Simulation summary

We ran r2SCAN meta-GGA on Rh2IrO6 (rhodium iridium oxide) (Pnnm) and found that its wavelength of the dip in R(λ) is 560 nm and its R_min at the reflectivity dip is 26 %.
When Rb2LiPbBr5 (rubidium lithium lead bromide) (Cmc21) is calculated with HSE06 hybrid DFT, the calculated lowest direct bandgap is 3.90 eV, the calculated band gap including spin-orbit coupling is 3.30 eV and the calculated E_g^dir (with SOC) is 3.38 eV.
We ran DFT-LDA on intermetallic Ta3Ag (P4/mmm) and found that its average DOS within approximately ±0.4 eV of the Fermi level is 0.844 states/eV per atom.
We ran r2SCAN+rVV10 on Ta3S2 (tantalum sulfide) (I4/mmm) and found that its Ta–S nearest-neighbor distance is 2.56 angstrom.
We ran HSE06 hybrid DFT on trirutile-type Li2MoF6 and found that its largest magnitude of the magnetisation integrated over one Mo-centred atomic sphere is 1.10 μB.
We ran r2SCAN+rVV10 on Pnma CaTiO3(010) on I4mm BaSrTi2O6(110) [perovskite (100)] and found that its interfacial work of separation is 2.79 J/m2, its minimum interfacial distance is 1.91 angstrom and its interfacial dipole is -2.22 eV.
When Mg4Pd2InAl (P-6m2) is calculated with r2SCAN meta-GGA, the resistivity–mean free path product along the worst axis is 20.5 ×10⁻¹⁶ Ω m².
We ran MACE-MPA-0 (machine-learned potential) on Sr2Cu3Ge (strontium copper germanide) (R-3m) (same cell size and shape as Sr2Pd3Ge) and found that its minimum optical phonon frequency ω_min at the Γ point (imaginary modes negative) is -44.89 cm-1.
We ran r2SCAN+rVV10 on ThSe (100) (Fm-3m) on a ThOTe (001) (P4/nmm) substrate (remark: this method failed a lab check: work of separation) and found that its interfacial work of separation is 1.09 J/m2.
We ran HSE06 hybrid DFT on intermetallic NbIr3Ga2 (P4/mmm) (at 5 gigapascals) and found that its K_0 is 293 GPa.
We ran r2SCAN+rVV10 on Ag2HgSI2 (Cmc21) and found that its hole effective mass along the a axis is 1.3 m_0, its hole mass along the b-axis is 1.8 m_0 and its effective mass of holes in the c direction is 2.2 m_0.
We ran r2SCAN meta-GGA on intermetallic EuPdCd (Pnma) and found that its net magnetization is 2.36 Bohr magnetons per atom.
We ran r2SCAN meta-GGA on intermetallic Zr5Sn (Cmmm) and found that its single-crystal elastic constant C44 is 49.5 GPa, its single-crystal elastic constant C55 is 83.9 GPa and its single-crystal elastic constant C66 is 46.5 GPa.
We ran r2SCAN+U on MgV2O4 (magnesium vanadium oxide) (I41/a) and found that its single-crystal elastic constant C11 is 270 GPa, its single-crystal elastic constant C12 is 114 GPa, its single-crystal elastic constant C13 is 144 GPa, its single-crystal elastic constant C33 is 244 GPa, its single-crystal elastic constant C44 is 93.3 GPa and its single-crystal elastic constant C66 is 53.7 GPa.
We ran r2SCAN+rVV10 on Ba4Bi2S (barium bismuth sulfide) (I4/mmm) and found that its energy above the hull (EAH) is 96 meV/atom, its E_coh per atom is 3.88 eV per atom, its density is 5.36 g/cm³ and its formation energy E_f calculated with spin–orbit coupling (SOC) is -1.432 eV per atom.
We ran r2SCAN meta-GGA on intermetallic LuGa2 (Imma) and found that its lutetium electric field gradient (V_zz) is -2.49 ×10²¹ V/m², its quadrupole asymmetry parameter for lutetium is 0.07, its Lu quadrupolar coupling constant C_Q (absolute value) is 210 MHz, its highest Lu NQR frequency is 45.1 MHz, its gallium electric field gradient (V_zz) is 4.74 ×10²¹ V/m² and its quadrupole asymmetry parameter for gallium is 0.00.
We ran r2SCAN+rVV10 on BaCu2S2 (100) (Pnma) on a LaOCl (001) (P4/nmm) substrate and found that its interfacial work of separation is 0.505 J/m2, its minimum interfacial distance is 2.98 angstrom and its interfacial dipole is -0.507 eV.
When ordered In0.5Ga0.5P0.75As0.25 (Cmm2) is calculated with HSE06 hybrid DFT, the calculated direct band gap is 1.479 eV.
When Al on Si's site next to B on C's site in 3C-SiC (F-43m) is calculated with HSE06 hybrid DFT (remark: at or just beyond a band edge in HSE06), the (1+/0) CTL above the VBM is -0.03 eV and the (1+/0) CTL below the CBM is 2.26 eV.
When In2SnS5 (indium tin sulfide) (P1) is calculated with PET-MAD-S 1.6 (machine-learned potential), the K_0 is 18 GPa.
When UO2Br (Cmcm) is calculated with r2SCAN+rVV10 shifted to the HSE06 gap, the real part of the refractive index for E ∥ a at 589 nm is 2.09, the n_b(589 nm) is 2.16 and the index of refraction for c-polarized light (589 nm) is 2.29.
When ordered Rb0.5K0.5TlBr2 (P2/m) is calculated with PET-MAD-S 1.6 (machine-learned potential), the Debye temperature (elastic) is 120.8 K.
When Si (110) (Fd-3m)/BiAlO3 (11-20) (R3c) is calculated with r2SCAN+rVV10 with HSE06 band edges, the valence band step from the substrate to the film is 2.76 eV and the conduction band step from the substrate to the film is 0.196 eV.
We ran r2SCAN meta-GGA on Co2CuSi2 (cobalt copper silicide) (P4/mbm) and found that its average interband ε₂ between 800 and 2500 nm is 26.